First-principles data

Task: estimate the HSE06+D3(BJ) result for Y2In2SeS5 (Cm).
Answer: cell volume V (20 atoms) 496.9 Å³

Task: estimate the r2SCAN meta-GGA result for CuBeAlTe₃ (I4̄2d, #122).
Answer: cell volume V 1238 Å³ and number of formula units Z 8